Simulation summary

We ran r2SCAN on AlCuAgTa [P4mm] (remark: doubtful) and found that its λ_ep is 0.195. When NiAs-type SnAu (ε_biax = +3% in the (112̄0) plane) is calculated with PBEsol, the λ_ep is 0.514 and the 300 K electron mean free path is 9.923 nm. We ran r2SCAN on YAs [Fm3̄m] (at the lattice parameters of ScAs) and found that its λ_ep is 0.091 and its 300 K electron mean free path is 40.93 nm. We ran PBEsol on fluorite-type In₂Pt (remark: doubtful) and found that its λ_ep is 0.322. We ran r2SCAN on rocksalt HfC [Fm3̄m] and found that its λ_ep is 0.189 and its 300 K electron mean free path is 24.83 nm. We ran r2SCAN on B2 GaRu [Pm3̄m] and found that its λ_ep is 0.495 and its 300 K electron mean free path is 5.932 nm. We ran PBEsol on SrSi [Cmcm] (at the lattice parameters of CaSi) and found that its λ_ep is 0.196 and its 300 K electron mean free path is 9.490 nm. When Al₂Y [Fd3̄m] is calculated with r2SCAN (remark: doubtful), the λ_ep is 0.364 and the 300 K electron mean free path is 7.700 nm. We ran r2SCAN on Cu and found that its λ_ep is 0.125 and its 300 K electron mean free path is 39.83 nm. In the lab, Cu (Fm-3m) shows an electron–phonon coupling constant of 0.13 (average over Fermi surface). We ran r2SCAN on B2 AlRu and found that its λ_ep is 0.389 and its 300 K electron mean free path is 8.750 nm. We ran r2SCAN on YCu [Pm-3m] and found that its λ_ep is 0.413 and its 300 K electron mean free path is 6.307 nm.